BeZnSi₂P₄ [I4̄, No. 82] by LAK → calculated density 2.91 g/cm³, decomposition energy (negative if stable) 15 meV atom⁻¹
KTaF₆ [Fm3̄m, No. 225], using the TlTaF₆ cell parameters by HSE06 → calculated band gap 8.66 eV
CaY₂AgAu₂In₃ [Amm2, No. 38] by r2SCAN → elastic stiffness C11 82.6 GPa, elastic stiffness C12 68.9 GPa, elastic stiffness C13 66.7 GPa, elastic stiffness C22 126 GPa, elastic stiffness C23 47.8 GPa, elastic stiffness C33 128 GPa
Ca₆Ni₅O₁₅ [P2₁, No. 4] by HSE06 → high-frequency dielectric constant ε∞ 5.19, optical refractive index 2.28, birefringence 0.589, sub-gap reflectivity R 0.152, electronic part of the polarisability (αel) 41.2 Å³ per formula unit
NiGeO3 [Pnma], temperature: 300 by Boltzmann equation in PET-OMat, on a structure that the potential relaxed and DFT didn't → average lattice thermal conductivity at 300 K from the Boltzmann transport equation with a machine-learned potential 15.96 W/(m·K), lattice contribution to the thermal conductivity at 300 K, maximum over all directions (Boltzmann transport, machine-learnt potential) 25.68 W/(m·K), lowest directional lattice thermal conductivity at 300 K from the Boltzmann transport equation with a machine-learning interatomic potential 8.08 W/(m·K), κL anisotropy (max/min) at 300 K from the phonon BTE with an ML potential 3.18, Tr(κL)/3 of the isotope-pure crystal at 300 K from the phonon Boltzmann equation with an ML interatomic potential 16.40 W/(m·K), mean relative phonon linewidth at 300 K (BTE, machine-learning potential) 1.29 %
columbite-type MgV₂O₆ by r2SCAN shifted to the HSE06 gap → refractive index n (λ → ∞) 2.43, high-frequency dielectric constant ε∞ 5.91, n(589 nm) 2.57, birefringence in the long-wavelength limit 0.179, optical birefringence at 589 nm 0.218, V-number 13
YSeF [P2₁/m, No. 11], fluorine vacancy (VF), Wyckoff 2e, x = 0.91, y = 0.25, z = 0.69 by r2SCAN with HSE06 band edges → (+/0) charge transition level above the VBM 2.98 eV, (+/0) charge transition level below the CBM 0.07 eV
amorphous HfAl2O5, Co on Hf's site, mean over sites by HSE06 (remark: this method failed its lab check; a learned potential made the glass; the carrier often lies away from the defect) → (+/0) charge transition level above the VBM 1.05 eV, (+/0) charge transition level below the CBM 4.68 eV, (+/-) charge transition level above the VBM 1.04 eV, (+/-) charge transition level below the CBM 4.69 eV
Sr₂Zr₇O₁₆ [R3̄, No. 148] by r2SCAN → wavenumber shift per unit pressure of the highest-lying mode 5.0 cm-1/GPa, −∂ln ν/∂ln V for the topmost phonon mode 1.21, minimum mode Grüneisen parameter for frequencies at or above 50 cm-1 0.89, K 187 GPa
Pd₉AuIn₂ [P4/mmm, No. 123] by r2SCAN → palladium 4d occupation number per atom 9.4, DOS-weighted average of E − EF over occupied Pd 4d states -2.45 eV, gold 5d occupation number per atom 9.7, DOS-weighted average of E − EF over occupied Au 5d states -4.21 eV, indium 5s occupation number per atom 1.1, DOS-weighted average of E − EF over occupied In 5s states -6.26 eV
NaSr₂TeO₆ [P2₁/c, No. 14] by HSE06 → calculated band gap 0.78 eV
Li₂MnGe₃O₈ [R3̄m, No. 166] by r2SCAN+U → manganese 3d occupation number per atom 5.2, band center ε_3d − E_VBM of occupied Mn states -2.45 eV, germanium 4s occupation number per atom 0.6, band center ε_4s − E_VBM of occupied Ge states -9.13 eV, germanium 4p occupation number per atom 0.9, band center ε_4p − E_VBM of occupied Ge states -6.17 eV
FePt₆Cu₅ [Immm, No. 71] by r2SCAN → magnetization 0.34 T, electron spin polarisation at εF -20 %
C₇H₉ClO₃ [P2₁, No. 4] by r2SCAN+rVV10 → mh* along b 14 m₀
InB₂P₂Sb [P3m1, No. 156] by PBEsol → elastic tensor component C33 230.4 GPa, elastic tensor component C44 47.02 GPa, νH 0.280, calculated Vickers hardness (empirical relation) 7.037 GPa, polycrystalline longitudinal elastic wave velocity vl 5.548 km s⁻¹, polycrystalline shear wave velocity 3.067 km s⁻¹
Ag₂TaV₂S₆ [P1̄, No. 2] by r2SCAN shifted to the HSE06 gap → calculated absorption onset energy minus bandgap 0.18 eV, direct absorption onset at α = 10 μm⁻¹ 1.42 eV, absorption coefficient at 589 nm from direct transitions 42 per μm, photovoltaic efficiency limit of a 0.5 μm film from direct optical transitions 27.4 %
jeremejevite (Al₆(BO₃)₅F₃), n-type carriers by r2SCAN + SOC → maximum power factor divided by relaxation time at 300 K 3.1 ×10¹⁰ W/(m K² s), maximum power factor divided by relaxation time at 600 K 7.9 ×10¹⁰ W/(m K² s), maximum power factor divided by relaxation time at 900 K 12 ×10¹⁰ W/(m K² s)
ScV₂Al₄ [I4/mmm, No. 139] by r2SCAN → interband ε2 averaged over 800–2500 nm 22
Pb₄SnTe₅ [C2/m, No. 12] by GFN1-xTB (tight binding) (remark: without LO-TO splitting) → maximum zone-center phonon frequency (no LO-TO splitting) 177 1/cm
norsethite BaMg(CO₃)₂ [R3̄c, No. 167], n-type carriers by r2SCAN + SOC → Seebeck coefficient S at T = 600 K and doping concentration 1e+18 cm⁻³ -616 μV K⁻¹, Seebeck coefficient S at T = 600 K and doping concentration 1e+19 cm⁻³ -419 μV K⁻¹, Seebeck coefficient S at T = 600 K and doping concentration 1e+20 cm⁻³ -232 μV K⁻¹, Seebeck coefficient S at T = 600 K and doping concentration 1e+21 cm⁻³ -84 μV K⁻¹
Sr₄P₂BrI [R3̄m, No. 166] by r2SCAN+SOC → CBM effective mass 0.45 m₀
In₂SiS₂Se [P1̄, No. 2], freestanding sheet, 1 layer thick by HSE06 → calculated minimum vertical band gap 2.781 eV
amorphous Ge5Se63S32 by r2SCAN+rVV10 (remark: a learned potential made the glass; its conductivities tend to be high) → minimum thermal conductivity κ_min at 300 K from the Cahill model 0.25 W/(m·K), high-temperature limit of the Cahill-Pohl minimum thermal conductivity 0.25 W/(m·K), speed of sound (longitudinal) 2.08 km s⁻¹, shear sound velocity 1.12 km s⁻¹
3R-YCuO₂, +1% (0001) biaxial strain by OFR2 (remark: doubtful) → CBM effective mass 0.69 m₀
Ag₂CuZn [C2/m, No. 12] by PBEsol → frequency of the lowest Γ-point optical mode (negative values denote imaginary frequencies) 92.06 1/cm
ordered Ni₃Sb₀.₅As₀.₅ [P4/mmm, No. 123] by r2SCAN (remark: metallic, and in good metals electrons carry most of the heat) → B/G 2.73, longitudinal sound velocity vL 5.24 km s⁻¹, transverse speed of sound 2.60 km s⁻¹, mean sound speed 2.92 km s⁻¹, TD 380 K, κ_min 1.1 W/(m·K)
La₂PtCu [Pmc2₁, No. 26] by r2SCAN → EFG tensor eigenvalue Vzz for Cu -3.97 ×10²¹ V/m², asymmetry parameter η of the Cu EFG tensor 0.83, size of the Cu NMR quadrupolar coupling CQ 21.1 MHz, highest nuclear quadrupole resonance frequency of copper 11.7 MHz
CuAlGeSe₄ [I4̄, No. 82] by r2SCAN → mean phonon frequency ⟨ω⟩ for Cu atoms 116 1/cm, mean phonon frequency ⟨ω⟩ for Al atoms 308 1/cm, mean phonon frequency ⟨ω⟩ for Ge atoms 197 1/cm, mean phonon frequency ⟨ω⟩ for Se atoms 151 1/cm
cubic TbAs(100)/cubic PbSe(100) stack by r2SCAN+rVV10 → shortest distance across the interface 3.17 Å
bilayer HfTeS by r2SCAN+rVV10 → normal traction–separation stiffness 52.3 GPa/nm, in-plane interlayer spring constant per unit area (k∥) 15.3 GPa/nm, interlayer distance between facing atomic planes 3.23 Å
V5S4 [I4/m], dilute Mn solute by r2SCAN (remark: it replaces V; with a chemical potential of 0.0 eV for the replaced atom) → solution energy relative to the elemental solute 0.52 eV
Na₆PtAs₂ [R3̄m, No. 166] by r2SCAN shifted to the HSE06 gap → calculated absorption onset energy minus bandgap 0.44 eV, direct absorption onset at α = 10 μm⁻¹ 1.65 eV, photovoltaic efficiency limit of a 0.5 μm film from direct optical transitions 11.1 %